{"formula": "Pb1 Sn3 Te4", "sg": "Pm-3m", "case": "n-type carriers", "xc": "r2SCAN + spin-orbit coupling", "remark": "The undoped crystal's own electrons and holes change the coefficient by 10 μV/K or more up to 10¹⁹ per cm³ at 300 K, up to 10²⁰ at 600 K and up to 10²⁰ at 900 K, and the second set's often at heavier doping and lower temperature too. Those values, of which some even have their sign reversed, hang on the overlap, and on giving electrons and holes the same relaxation time. r2SCAN can close a real gap. HSE06 gives these bands no gap", "Seebeck coefficient at 600 K (doping 1e+18 per cm³) [μV/K]": 54, "Seebeck coefficient at 600 K (doping 1e+19 per cm³) [μV/K]": 20, "Seebeck coefficient at 600 K (doping 1e+20 per cm³) [μV/K]": -98, "Seebeck coefficient at 600 K (doping 1e+21 per cm³) [μV/K]": -94}
{"formula": "Sr3SiO5", "sg": "I4/mcm", "case": "electrons", "xc": "HSE06 + spin-orbit coupling", "Seebeck coefficient at 600 K (doping 1e+18 per cm³) [μV/K]": -475, "Seebeck coefficient at 600 K (doping 1e+19 per cm³) [μV/K]": -282, "Seebeck coefficient at 600 K (doping 1e+20 per cm³) [μV/K]": -130, "Seebeck coefficient at 600 K (doping 1e+21 per cm³) [μV/K]": -85}
{"formula": "O12 Sc6 Te1", "sg": "R-3", "case": "n-type carriers", "xc": "HSE06 + spin-orbit coupling", "Seebeck coefficient at 600 K (doping 1e+18 per cm³) [μV/K]": -678, "Seebeck coefficient at 600 K (doping 1e+19 per cm³) [μV/K]": -480, "Seebeck coefficient at 600 K (doping 1e+20 per cm³) [μV/K]": -286, "Seebeck coefficient at 600 K (doping 1e+21 per cm³) [μV/K]": -113}
{"formula": "Ag2 Ga1 In1 Se4", "sg": "I-4", "case": "positive charge carriers (holes)", "xc": "r2SCAN + spin-orbit coupling", "remark": "The undoped crystal's own electrons and holes change the coefficient by 10 μV/K or more up to 10¹⁸ per cm³ at 600 K and up to 10¹⁹ at 900 K, and the second set's often at heavier doping and lower temperature too. Those values, of which some even have their sign reversed, hang on the gap, and on giving electrons and holes the same relaxation time. r2SCAN usually makes a gap too narrow. HSE06 gives these bands a gap of 1.15 eV", "Seebeck coefficient at 600 K (doping 1e+18 per cm³) [μV/K]": 600, "Seebeck coefficient at 600 K (doping 1e+19 per cm³) [μV/K]": 420, "Seebeck coefficient at 600 K (doping 1e+20 per cm³) [μV/K]": 242, "Seebeck coefficient at 600 K (doping 1e+21 per cm³) [μV/K]": 109}